La12Rh6In (#204) was studied in r²SCAN, where its avg. Bader vol. (La) equals 28.3 Å3, its avg. Bader vol. (Rh) equals 27.3 Å3 and its avg. Bader vol. (In) equals 48.0 Å3.

Within PBEsol + SOC, NiAs-type PtSn is found to have a ħω_max of 25 meV.

Al3GaPNAs2 (#38) was studied in GGA-PBEsol, where its theoretical band gap E_g equals 0.0 eV.

Electrons in the conduction band of CaBiO3 (#14) was studied in r²SCAN + SOC (remark: The undoped crystal's own electrons and holes change the coefficient by 10 μV/K or more up to 10¹⁸ per cm³ at 900 K, and the second set's often at heavier doping and lower temperature too. Those values hang on the gap, and on giving electrons and holes the same relaxation time. r2SCAN usually makes a gap too narrow. HSE06 gives these bands a gap of 1.44 eV), where its maximum power factor divided by relaxation time at room temperature with a Seebeck coefficient magnitude of at least 100 μV/K equals 5.2 ×10¹⁰ W/(m K² s) and its maximum power factor divided by relaxation time at 600 K with a Seebeck coefficient magnitude of at least 100 μV/K equals 26 ×10¹⁰ W/(m K² s).

Within PET-OMAD-S+D3(BJ) (machine-learned potential), MgHg2Zn3Te6 (#156) (uniaxially strained by -3.6% along [0001]) is found to have a V/N of 29 Å³/atom.

LiFeSi2O6 pyroxene (#14) was studied in r²SCAN+U, where its Li root mean square displacement (1D RMSD) at 298 K equals 0.122 angstrom, its Fe root mean square displacement (1D RMSD) at 298 K equals 0.067 angstrom, its Si root mean square displacement (1D RMSD) at 298 K equals 0.064 angstrom and its O root mean square displacement (1D RMSD) at 298 K equals 0.084 angstrom.

Within r²SCAN, FeAl3 (P42/mnm) (at 300 K) is found to have an a-axis phonon thermal conductivity κ_ph of 9.5 W/m·K, a κ_L along b of 9.5 W/m·K and a lattice thermal conductivity κ_l in the c direction of 7.3 W/m·K. Experimentally, FeAl3 (C2/m) has a thermal conductivity of 7.95 W/(m K) (thin reaction layer between steel and cast Al).

Sc2Ag8Zn (#12) was studied in r²SCAN, where its real part of the dielectric constant at a wavelength of 633 nm equals -3.3 and its ε_2 at 633 nm equals 15.

Within HSE06, MgGaAlS4 (#74) is found to have an ε_∞ of 5.79, an optical refractive index of 2.41, a birefringence of 0.033, a sub-bandgap reflectance of 0.170 and an electronic polarizability of 19.3 Å³ per formula unit.

Within HSE06, Cs6TiS4 (#186) is found to have a theoretical E_g (direct) of 0.74 eV.

Within r²SCAN, Nowotny–Juza LiZnN(311) surface (terminated by a half-occupied layer of Li, with N beneath, from the bulk band edges) is found to have a CBM depth below vacuum of 2.1 eV.

Within r²SCAN, Ag3TiF7 (R3m) is found to have a largest electro-optic tensor element r_ij of 4.54 pm/V, a maximum electro-optic figure of merit n³r of 29.1 pm/V and a maximum n³r/ε with ε along the applied field of 2.92 pm/V.